Simulation summary

Q: What does r2SCAN give for MgRh₂Ga₃ intermetallic (space group Cmmm)?
A: The ρλ along the worst axis is 15.0 ×10⁻¹⁶ Ω m².